{"formula": "ordered Ga₀.₂₅Al₀.₇₅P₀.₇₅As₀.₂₅", "sg": "Pmm2", "xc": "WC", "unit cell volume [Å³]": 168.8, "number of atoms in the cell": 8, "volume per atom [Å³]": 21.11}
{"formula": "Nb3VIr4", "sg": "I4/mmm", "xc": "PET-OMAD-S (machine-learned potential)", "conventional cell volume [Å³]": 241.1, "number of formula units Z": 2}
{"formula": "SrCaTi₂O₆", "sg": "I4̄2m", "xc": "MACE-MPA-0+D3(BJ) (machine-learned potential)", "volume of the conventional unit cell [Å³]": 232.7, "number of formula units Z": 2, "volume per atom [Å³]": 11.64}
{"formula": "B2 RuZr", "sg": "Pm-3m", "xc": "r²SCAN+D3(BJ)", "volume of the conventional unit cell (Z = 1) [Å³]": 34.14}
{"formula": "Ag₂Sn", "sg": "P1̄", "xc": "DFT-r2SCAN", "volume of the conventional unit cell [Å³]": 119.0, "number of formula units Z": 2}
{"formula": "MoVTe₄", "sg": "Pmma", "xc": "rev-vdW-DF2", "volume of the unit cell [Å³]": 297.9, "number of formula units Z": 2}
{"formula": "WMo3P6As2", "sg": "Cm", "xc": "DFT-r2SCAN", "volume of the conventional unit cell (24 atoms) [Å³]": 367.4}
{"formula": "AlIn₃Br₁₂", "sg": "C2", "xc": "r²SCAN+D3(BJ)", "unit cell volume [Å³]": 969.7, "number of formula units Z": 2}
{"formula": "Pd₆GeSi₂", "sg": "P6̄2m", "xc": "MACE-MPA-0 (machine-learned potential)", "unit cell volume (9 atoms) [Å³]": 133.5, "volume per atom [Å³]": 14.83}
{"formula": "LiMnAlF₆", "sg": "P3̄1c", "xc": "r²SCAN+rVV10", "unit cell volume [Å³]": 187.4, "number of formula units Z": 2}
{"formula": "TiTa₂Nb₃C₃", "sg": "R3", "xc": "vdW-DF3-opt1", "volume of the conventional unit cell (hexagonal axes) [Å³]": 368.0, "number of formula units Z": 3}
{"formula": "LiSnVF₆", "sg": "P312", "xc": "PBE+U", "conventional cell volume (Z = 1) [Å³]": 127.6, "volume per atom [Å³]": 14.18}
{"formula": "C₆H₁₅ClN₂S", "sg": "P1̄", "xc": "r²SCAN+rVV10", "volume of the unit cell (50 atoms) [Å³]": 454.5, "volume per atom [Å³]": 9.090}
{"formula": "LiNbO3-type ZnTiO3", "sg": "R3c", "xc": "DFT-PBEsol", "volume of the unit cell (hexagonal axes) [Å³]": 306.7, "number of formula units Z": 6}
{"formula": "Mg2Zn3O5", "sg": "R3m", "xc": "DFT-r2SCAN", "volume of the conventional unit cell (hexagonal axes) [Å³]": 354.2, "number of formula units Z": 3}
{"formula": "La₂GaGe", "sg": "Fm3̄m", "xc": "DFT-HSE06", "volume of the unit cell [Å³]": 426.9, "number of formula units Z": 4, "volume per atom [Å³]": 26.68}
{"formula": "MnBe₃", "sg": "R3̄m", "xc": "DFT-r2SCAN", "unit cell volume (hexagonal axes) [Å³]": 333.4, "number of atoms in the cell": 36}
{"formula": "alpha-Sn", "sg": "Fd-3m", "xc": "DFT-PBE", "cell volume V [Å³]": 299.0, "number of atoms in the cell": 8, "volume per atom [Å³]": 37.37}
{"formula": "Fr₂MgI₄", "sg": "I4/mmm", "xc": "r²SCAN+rVV10", "conventional cell volume (Z = 2) [Å³]": 646.8, "volume per atom [Å³]": 46.20}
{"formula": "ZnCd3O4", "sg": "Pm-3m", "xc": "DFT-r2SCAN", "unit cell volume [Å³]": 98.69, "number of formula units Z": 1, "volume per atom [Å³]": 12.34}
{"formula": "Si₄O₅(PO₄)₂", "sg": "P1", "xc": "DFT-r2SCAN", "unit cell volume (Z = 2) [Å³]": 548.3, "volume per atom [Å³]": 14.43}
{"formula": "TaSnS3Se", "sg": "Pmc21", "xc": "r²SCAN+rVV10", "volume of the conventional unit cell [Å³]": 275.6, "number of formula units Z": 2}
{"formula": "lithium hexafluorophosphate", "sg": "Fm3̄m", "xc": "vdW-DF3-opt1", "cell volume [Å³]": 383.2, "number of atoms in the cell": 32}
{"formula": "DyScRu₄Si₂C₂", "sg": "Amm2", "xc": "DFT-PBEsol", "cell volume V [Å³]": 285.6, "number of formula units Z": 2, "volume per atom [Å³]": 14.28}
{"formula": "Zr₂N₂Se", "sg": "P6₃/mmc", "xc": "DFT-PBEsol", "unit cell volume (Z = 2) [Å³]": 149.4}
{"formula": "GaAlB₃N₅", "sg": "R3m", "xc": "DFT-PBEsol", "unit cell volume (hexagonal axes, 30 atoms) [Å³]": 234.7}
{"formula": "lanthanum sulfide", "sg": "R3̄c", "xc": "DFT-PBEsol", "unit cell volume (hexagonal axes) [Å³]": 856.8, "number of formula units Z": 6, "volume per atom [Å³]": 28.56}
{"formula": "Pb4Sn4S2Te5Se", "sg": "P2/m", "xc": "DFT-r2SCAN", "conventional cell volume [Å³]": 492.5, "number of formula units Z": 1, "volume per atom [Å³]": 30.78}
{"formula": "antimonselite (antimony selenide)", "xc": "DFT (LDA)", "cell volume (20 atoms) [Å³]": 512.0}
{"formula": "BaBiCuS₃", "sg": "Cmcm", "xc": "DFT-r2SCAN", "unit cell volume (24 atoms) [Å³]": 578.6}
{"formula": "Ba3LaLu2ScO9", "sg": "R3", "xc": "DFT-r2SCAN", "volume of the unit cell (hexagonal axes, Z = 3) [Å³]": 792.0}
{"formula": "Ti3O", "sg": "Cmmm", "xc": "DFT-r2SCAN", "conventional cell volume (Z = 2) [Å³]": 106.8, "volume per atom [Å³]": 13.35}